Calculated properties

DFT-r2SCAN predicts that NbPd2Zn3 (P4/mmm) has an electric field gradient V_zz at Nb of 6.92 ×10²¹ V/m², a quadrupole asymmetry parameter for niobium of 0.00, a size of the Nb NMR quadrupolar coupling C_Q of 53.5 MHz, a position of the highest-frequency peak in the niobium NQR spectrum of 8.92 MHz, an electric field gradient V_zz at Pd of 2.98 ×10²¹ V/m² and a quadrupole asymmetry parameter for palladium of 0.00. DFT-r2SCAN predicts that MgNiBN (P4/nmm) has an electric field gradient V_zz at Mg of -0.36 ×10²¹ V/m², a quadrupole asymmetry parameter for magnesium of 0.00, a size of the Mg NMR quadrupolar coupling C_Q of 1.75 MHz, a position of the highest-frequency peak in the magnesium NQR spectrum of 0.524 MHz, an electric field gradient V_zz at Ni of 6.15 ×10²¹ V/m² and a quadrupole asymmetry parameter for nickel of 0.00. DFT-r2SCAN predicts that Sr3Ag3Al (C2/m) has an electric field gradient V_zz at Al of 1.61 ×10²¹ V/m², a quadrupole asymmetry parameter for aluminum of 0.29, a size of the Al NMR quadrupolar coupling C_Q of 5.71 MHz and a position of the highest-frequency peak in the aluminum NQR spectrum of 1.69 MHz. r²SCAN+U gives MgNiW2O8 (P1) an electric field gradient V_zz at Mg of -0.59 ×10²¹ V/m², a quadrupole asymmetry parameter for magnesium of 0.67, a size of the Mg NMR quadrupolar coupling C_Q of 2.82 MHz, a position of the highest-frequency peak in the magnesium NQR spectrum of 0.789 MHz, an electric field gradient V_zz at Ni of -2.32 ×10²¹ V/m² and a quadrupole asymmetry parameter for nickel of 0.93. DFT-r2SCAN gives W2Rh3Ir3 (P-6m2) an electric field gradient V_zz at Rh of -1.88 ×10²¹ V/m². r²SCAN+rVV10 gives Nb3SBr6Cl (P3m1) an electric field gradient V_zz at Nb of -9.97 ×10²¹ V/m², a quadrupole asymmetry parameter for niobium of 0.02, a size of the Nb NMR quadrupolar coupling C_Q of 77.1 MHz, a position of the highest-frequency peak in the niobium NQR spectrum of 12.9 MHz, an electric field gradient V_zz at S of -2.10 ×10²¹ V/m² and a quadrupole asymmetry parameter for sulfur of 0.00. DFT-r2SCAN gives RbZn(SO4)Cl (P21/c) an electric field gradient V_zz at Cl of 12.3 ×10²¹ V/m², a quadrupole asymmetry parameter for chlorine of 0.04, a size of the Cl NMR quadrupolar coupling C_Q of 24.4 MHz and a position of the highest-frequency peak in the chlorine NQR spectrum of 12.2 MHz. DFT-r2SCAN gives NbCo4Ag (F-43m) an electric field gradient V_zz at Nb of 0.00 ×10²¹ V/m², an electric field gradient V_zz at Co of -4.22 ×10²¹ V/m², a quadrupole asymmetry parameter for cobalt of 0.00, a size of the Co NMR quadrupolar coupling C_Q of 42.9 MHz, a position of the highest-frequency peak in the cobalt NQR spectrum of 9.18 MHz and an electric field gradient V_zz at Ag of 0.00 ×10²¹ V/m².